Simulation summary

Rb₅AgPoO₂ in P4/mmm was studied in r2SCAN+rVV10, where its shortest Ag–O distance equals 2.01 Å, its shortest Rb–O distance equals 2.78 Å and its shortest Rb–Po distance equals 3.79 Å.

Within r2SCAN+rVV10, LiTl₃Ce₂Se₆ in C2/m is found to have a shortest Ce–Se distance of 2.84 Å, a shortest Li–Se distance of 2.88 Å and a shortest Tl–Se distance of 3.25 Å.

RhCuSi in P4/nmm was studied in r2SCAN, where its shortest Rh–Si distance equals 2.32 Å and its shortest Cu–Si distance equals 2.43 Å.

Ce4YN5 in I4/mmm was studied in r2SCAN, where its shortest Y–N distance equals 2.44 Å and its shortest Ce–N distance equals 2.47 Å.

AgTi2(PO4)3 in R-3c was studied in r2SCAN, where its shortest P–O distance equals 1.53 Å, its shortest Ti–O distance equals 1.91 Å and its shortest Ag–O distance equals 2.52 Å.

Within r2SCAN, CrNi15Zn4 in P4/mmm is found to have a shortest Cr–Ni distance of 2.48 Å, a Ni–Ni nearest-neighbor distance of 2.48 Å and a shortest Ni–Zn distance of 2.49 Å.

Within r2SCAN, HoCo₆Ge₆ in P6/mmm is found to have a Ge–Ge nearest-neighbor distance of 2.41 Å, a shortest Co–Ge distance of 2.43 Å and a shortest Ho–Ge distance of 2.68 Å.

Within r2SCAN+rVV10, (Br₅)(AsF₆) in C2/c is found to have a shortest As–F distance of 1.73 Å and a Br–Br nearest-neighbor distance of 2.29 Å.

Within r2SCAN, half-Heusler HfNiSi is found to have a shortest Hf–Ni distance of 2.49 Å and a shortest Ni–Si distance of 2.49 Å.

Within r2SCAN+rVV10, K₂Li₂TiSe₄ in I-42m is found to have a shortest Ti–Se distance of 2.37 Å, a shortest Li–Se distance of 2.64 Å and a shortest K–Se distance of 3.13 Å.

Within r2SCAN, Ba₂Pd₆AuGe in C2/m is found to have a shortest Pd–Ge distance of 2.44 Å, a shortest Pd–Au distance of 2.72 Å and a shortest Ba–Pd distance of 3.24 Å.

ZrTiGa in P4/nmm was studied in r2SCAN, where its Ti–Ti nearest-neighbor distance equals 2.74 Å, its shortest Ti–Ga distance equals 2.76 Å and its shortest Zr–Ga distance equals 2.82 Å.

Within r2SCAN+rVV10, TiO(IO₃)₂ in Cmc2₁ is found to have a shortest Ti–O distance of 1.77 Å and a shortest I–O distance of 1.79 Å.

Within r2SCAN, Rh2CrGe in P4/mmm is found to have a shortest Rh–Cr distance of 2.64 Å and a shortest Rh–Ge distance of 2.64 Å.

Within r2SCAN, V₆CoRu in Pm-3 is found to have a V–V nearest-neighbor distance of 2.31 Å, a shortest V–Co distance of 2.61 Å and a shortest V–Ru distance of 2.63 Å.

Within r2SCAN, Sr₆Rh₂Sn in Immm is found to have a Rh–Rh nearest-neighbor distance of 2.56 Å, a shortest Sr–Rh distance of 3.07 Å and a shortest Sr–Sn distance of 3.38 Å.

YZnAsO in R-3m was studied in r2SCAN, where its shortest Y–O distance equals 2.22 Å and its shortest Zn–As distance equals 2.43 Å.

Within r2SCAN, Rb₃AcSb₂O₆ in P-3m1 is found to have a shortest Sb–O distance of 1.94 Å, a shortest Ac–O distance of 2.48 Å and a shortest Rb–O distance of 3.05 Å.

Within r2SCAN, Cu2Se in P4212 is found to have a shortest Cu–Se distance of 2.33 Å.

Within r2SCAN, Ba₃SrNi in Pm-3m is found to have a shortest Ba–Ni distance of 3.15 Å and a shortest Ba–Sr distance of 4.45 Å.

Within r2SCAN+rVV10, SrPdBr₄ in I-4m2 is found to have a shortest Pd–Br distance of 2.45 Å and a shortest Sr–Br distance of 3.16 Å.

Within r2SCAN+rVV10, C4H12Cl4FeN in Pma2 is found to have a shortest H–C distance of 1.09 Å, a shortest N–C distance of 1.49 Å and a shortest Fe–Cl distance of 2.19 Å.

Within r2SCAN+rVV10, HfSe₄Br₂Cl₄ in P-1 is found to have a Se–Se nearest-neighbor distance of 2.30 Å, a shortest Hf–Cl distance of 2.41 Å and a shortest Hf–Br distance of 2.64 Å.

K₂YF₆ in P-62m was studied in r2SCAN, where its shortest Y–F distance equals 2.26 Å and its shortest K–F distance equals 2.61 Å.